First-principles data

We ran PBEsol, harmonic on LiBiSe₂ [R3̄m, #166] and found that its ratio of top to bottom frequency of the first phononic bandgap calculated with PBEsol (set to 1 when there is no gap) is 1.00, its ZPE (PBEsol) is 23.0 meV/atom, its vibrational contribution to the entropy at T = 298 K from DFT-PBEsol is 165.6 J/(mol K) and its isochoric heat capacity at T = 298 K from harmonic lattice dynamics (DFT-PBEsol) is 96.4 J/(mol K).